Computed values

## A-site-ordered perovskite GdCu3Fe4O12, at T = 600 K
r2SCAN+U results
isotopically pure lattice thermal conductivity: 3.2 W/(m K)
isochoric heat capacity: 3.83 MJ/(m³ K)
heat capacity weighted anharmonic linewidth percent of frequency: 4.4
cubic forces at classical thermal displacements percent of harmonic: 20

## orthorhombic La3Ir2Zn3 (Cmcm)
DFT (r2SCAN) results
mean interband ε2 from 800 to 2500 nm: 38

## monoclinic TlTbP2Se6 (P21)
r2SCAN+rVV10 and r2SCAN results
remark: signs depend on the cell's orientation
piezoelectric strain coefficient (d14): 4.1 pC/N
piezoelectric strain coefficient (d16): -4.3 pC/N
piezoelectric strain coefficient (d21): -1.2 pC/N
piezoelectric strain coefficient (d22): -1.9 pC/N
piezoelectric strain coefficient (d23): 0.6 pC/N
piezoelectric strain coefficient (d25): 6.5 pC/N

## triclinic C12H12CdCl2N2O2 (P-1)
r2SCAN+rVV10 results
elastic constant (C11): 34.6 GPa
elastic constant (C12): 11.8 GPa
elastic constant (C13): 20.1 GPa
elastic constant (C22): 44.8 GPa
elastic constant (C23): 19.8 GPa
elastic constant (C33): 44.0 GPa

## orthorhombic Ga2AlB2N5 (Imm2), +3.6% shear, axes [010] and [001]
hybrid DFT (HSE06) results
calculated smallest direct gap: 4.202 eV
median energy of the optical transitions: 10.61 eV

## hexagonal molybdenum diselenide (P-6m2)
r2SCAN+rVV10 results
energy above hull: 8 meV/atom
cohesive energy: 4.55 eV/atom
density: 6.61 g/cm³
measured: MoSe2 (P63/mmc): cohesive energy = 4.55 eV per atom (heats of formation); MoSe2 (hexagonal, P63/mmc): density = 6.9 g/cm³ (298 K)

## I4/mmm MoSi2(110) on Pm-3m ScF3(110), fit 2
r2SCAN+rVV10 with HSE06 band edges results
remark: this method failed a lab check: a barrier's change between two metals on one substrate
electron barrier: 2.03 eV
hole barrier: 6.76 eV

## tetragonal HfZr2Pt4Sb4 (I-42m), at T = 600 K
DFT (r2SCAN) results
frequency below which heat is carried (50%): 41 cm-1
frequency below which heat is carried (90%): 94 cm-1

## orthorhombic Cu2Ga2Al (Pmmn)
DFT (r2SCAN) results
volume: 14.7 Å³/atom

## orthorhombic LaMoN3 (Pmc21), -0.8% strain applied along the [010] axis
DFT (r2SCAN) results
lowest optical phonon at the zone centre (negative if imaginary): 20.14 cm⁻¹
mean electronic relative permittivity: 11.33
long-wavelength refractive index (mean over directions): 3.366

## α-cobalt dicyanamide
r2SCAN and HSE06 results
electronic permittivity: 2.87
ionic permittivity: 1.10
refractive index: 1.69
birefringence: 0.475
reflectance below the gap: 0.066
electronic polarisability: 14.4 Å³ per formula unit

## Y3RuO7 (C2221), Y 3d core level, reference: yttrium, in space group 194
DFT (r2SCAN) results
binding energy from the valence band top: 155.12 eV
binding energy shift: -0.68 eV
initial state part of the shift: -2.80 eV
screening part of the shift: 2.12 eV

## Sr2SnO(PO4)2 (C2/c)
DFT (r2SCAN) results
rms displacement at 298 K (Sr, a): 0.088 Å
rms displacement at 298 K (Sr, b): 0.084 Å
rms displacement at 298 K (Sr, c): 0.105 Å
rms displacement at 298 K (Sn, a): 0.068 Å
rms displacement at 298 K (Sn, b): 0.064 Å
rms displacement at 298 K (Sn, c): 0.068 Å

## film of δ-ZnCl2(100) on monoclinic BiVO4(110)
r2SCAN+rVV10 results
work of separation: 0.619 J/m²
shortest distance across: 1.92 Å
interface dipole: 1.42 eV

## TaMoPt4 (Pmmm)
DFT (r2SCAN) results
remark: without LO-TO splitting
highest zone-center phonon: 193 cm-1

## orthorhombic Co2Ni3Pt3 (Immm)
DFT (r2SCAN) results
field gradient Vzz (Co): -3.19 ×10²¹ V/m²
field gradient's asymmetry (Co): 0.32
quadrupole coupling size (Co): 32.4 MHz
highest NQR line (Co): 6.87 MHz

## tetragonal CaZrCo2 (P4/mmm), in the unit cell of CaZrIr2
hybrid DFT (HSE06) results
calculated band gap: 0.00 eV

## In3GaAlP5 (R3m)
DFT (r2SCAN) results
hole mass (harmonic mean over directions): 0.234 m_e

## monoclinic CsB3O3F2(OH)2 (P21/c)
DFT (r2SCAN) results
electron effective mass: 0.58 m_e

## monoclinic TaMoReSe6 (Cm)
HLE17 results
remark: doubtful
electron effective mass: 2.14 m_e

## RbCaCuH4 (P21/m)
r2SCAN shifted to the HSE06 gap results
refractive index at long wavelengths: 1.90
electronic permittivity: 3.62
refractive index at 589 nm: 1.98
birefringence at long wavelengths: 0.052
birefringence at 589 nm: 0.066
Abbe number: 15

## Nb3Mo7 (C2/m)
DFT (r2SCAN) results
shear modulus: 103 GPa
Young's modulus: 270 GPa

## Y4HfN5 (I4)
DFT (r2SCAN) results
states at Fermi level with spin-orbit coupling: 0.14 per eV per atom
cohesive energy with spin-orbit coupling: 6.60 eV/atom

## tetragonal Ti4CoCu3 (I4mm)
DFT (PBEsol) results
formation energy: -0.15 eV/atom